Calculated properties

At the r2SCAN with HSE06 band edges level, a Cl-on-O antisite defect in VCa$_{2}$O$_{4}$Cl in Pbcm (on the 8e position, fractional coordinates 0.46, 0.23, 0.62) (remark: further charges may be stable) shows a 0–0 transition energy for hole capture starting from charge state 0 of 3.04 eV, an E$_{rel}$ (h⁺ capture at q = 0) of 1.15 eV, an avg. phonon energy (h⁺ capture at q = 0) of 64 meV, a lower limit on the Huang–Rhys factor for hole capture by a center of charge 0 of 18.0 and an emission peak energy for radiative hole capture in charge state 0 of 1.89 eV.